- Ag2Ga4Al3 in C2/m: DFT-r2SCAN volume-normalized absorption cross section of a small nanosphere in water (400–700 nm) 7.3 μm²/μm³, volume-normalized absorption cross section of a small nanosphere in water (700–1350 nm) 2.1 μm²/μm³
- LaCo2B2C in I4/mmm: DFT-r2SCAN volume-normalized absorption cross section of a small nanosphere in water (400–700 nm) 17 μm²/μm³, volume-normalized absorption cross section of a small nanosphere in water (700–1350 nm) 4.5 μm²/μm³
- ZrTiZnIn in P4mm: DFT-r2SCAN volume-normalized absorption cross section of a small nanosphere in water (400–700 nm) 16 μm²/μm³, volume-normalized absorption cross section of a small nanosphere in water (700–1350 nm) 5.9 μm²/μm³
- IrAu2Sn4 in C2/m: DFT-r2SCAN volume-normalized absorption cross section of a small nanosphere in water (400–700 nm) 13 μm²/μm³, volume-normalized absorption cross section of a small nanosphere in water (700–1350 nm) 4.3 μm²/μm³
- Ba2Pd7ZnP3 in I-4m2: DFT-r2SCAN volume-normalized absorption cross section of a small nanosphere in water (400–700 nm) 22 μm²/μm³, volume-normalized absorption cross section of a small nanosphere in water (700–1350 nm) 8.3 μm²/μm³
- MnIr7 in Fm-3m: DFT-r2SCAN volume-normalized absorption cross section of a small nanosphere in water (400–700 nm) 8.3 μm²/μm³, volume-normalized absorption cross section of a small nanosphere in water (700–1350 nm) 2.1 μm²/μm³
- Sr2Ag3InGe4 in P-4m2: DFT-r2SCAN volume-normalized absorption cross section of a small nanosphere in water (400–700 nm) 17 μm²/μm³, volume-normalized absorption cross section of a small nanosphere in water (700–1350 nm) 7.3 μm²/μm³
- Sc4PdZn2Al in R-3m: DFT-r2SCAN volume-normalized absorption cross section of a small nanosphere in water (400–700 nm) 19 μm²/μm³, volume-normalized absorption cross section of a small nanosphere in water (700–1350 nm) 7.5 μm²/μm³
- SrPt6Ga4 in P-6m2: DFT-r2SCAN volume-normalized absorption cross section of a small nanosphere in water (400–700 nm) 16 μm²/μm³, volume-normalized absorption cross section of a small nanosphere in water (700–1350 nm) 5.4 μm²/μm³
- ScNiIrZn in Pmmm: DFT-r2SCAN volume-normalized absorption cross section of a small nanosphere in water (400–700 nm) 15 μm²/μm³, volume-normalized absorption cross section of a small nanosphere in water (700–1350 nm) 2.7 μm²/μm³
- Sr2Rh2Zn15 in R-3m: DFT-r2SCAN volume-normalized absorption cross section of a small nanosphere in water (400–700 nm) 16 μm²/μm³, volume-normalized absorption cross section of a small nanosphere in water (700–1350 nm) 3.3 μm²/μm³
- Zr3CuAl3Ge2 in P-62m: DFT-r2SCAN volume-normalized absorption cross section of a small nanosphere in water (400–700 nm) 11 μm²/μm³, volume-normalized absorption cross section of a small nanosphere in water (700–1350 nm) 4.1 μm²/μm³
- Ti2AsSe6 in C2/m: r2SCAN+rVV10 volume-normalized absorption cross section of a small nanosphere in water (400–700 nm) 12 μm²/μm³, volume-normalized absorption cross section of a small nanosphere in water (700–1350 nm) 6.2 μm²/μm³
- La3Pt4Ga7 in C2/m: DFT-r2SCAN volume-normalized absorption cross section of a small nanosphere in water (400–700 nm) 18 μm²/μm³, volume-normalized absorption cross section of a small nanosphere in water (700–1350 nm) 4.2 μm²/μm³
- ordered CaNi2Sn1.5Ge0.5 in P-4m2: DFT-r2SCAN volume-normalized absorption cross section of a small nanosphere in water (400–700 nm) 29 μm²/μm³, volume-normalized absorption cross section of a small nanosphere in water (700–1350 nm) 5.3 μm²/μm³
- Mg5ZrAg6 in Immm: DFT-r2SCAN volume-normalized absorption cross section of a small nanosphere in water (400–700 nm) 17 μm²/μm³, volume-normalized absorption cross section of a small nanosphere in water (700–1350 nm) 3.4 μm²/μm³
- Sc3P2Te in P63/mmc: DFT-r2SCAN volume-normalized absorption cross section of a small nanosphere in water (400–700 nm) 12 μm²/μm³, volume-normalized absorption cross section of a small nanosphere in water (700–1350 nm) 7.3 μm²/μm³
- Pt5GaBi in P4/mmm: DFT-r2SCAN volume-normalized absorption cross section of a small nanosphere in water (400–700 nm) 12 μm²/μm³, volume-normalized absorption cross section of a small nanosphere in water (700–1350 nm) 2.8 μm²/μm³
- Cu4Au3Al in Immm: DFT-r2SCAN volume-normalized absorption cross section of a small nanosphere in water (400–700 nm) 25 μm²/μm³, volume-normalized absorption cross section of a small nanosphere in water (700–1350 nm) 1.5 μm²/μm³
- ordered Hf2CuAs0.5P0.5 in Pm: DFT-r2SCAN volume-normalized absorption cross section of a small nanosphere in water (400–700 nm) 13 μm²/μm³, volume-normalized absorption cross section of a small nanosphere in water (700–1350 nm) 7.8 μm²/μm³
- GdNi5 in P6/mmm: DFT-r2SCAN volume-normalized absorption cross section of a small nanosphere in water (400–700 nm) 16 μm²/μm³, volume-normalized absorption cross section of a small nanosphere in water (700–1350 nm) 4.3 μm²/μm³
- Ba2Au15In2 in R-3m: DFT-r2SCAN volume-normalized absorption cross section of a small nanosphere in water (400–700 nm) 25 μm²/μm³, volume-normalized absorption cross section of a small nanosphere in water (700–1350 nm) 4.1 μm²/μm³
- YRhPt4 in Cmmm: DFT-r2SCAN volume-normalized absorption cross section of a small nanosphere in water (400–700 nm) 14 μm²/μm³, volume-normalized absorption cross section of a small nanosphere in water (700–1350 nm) 3.4 μm²/μm³
- Hf2Se3 in P21/m: DFT-r2SCAN volume-normalized absorption cross section of a small nanosphere in water (400–700 nm) 13 μm²/μm³, volume-normalized absorption cross section of a small nanosphere in water (700–1350 nm) 9.5 μm²/μm³